## Se in R-3m, No. 166
LDA results
volume of the unit cell (hexagonal axes): 128.1 Å³
number of atoms in the cell: 6

## Ge3SnSe2Te2 in P4mm, No. 99
GGA-PBEsol results
unit-cell volume: 202.0 Å³
number of atoms in the cell: 8
volume per atom: 25.25 Å³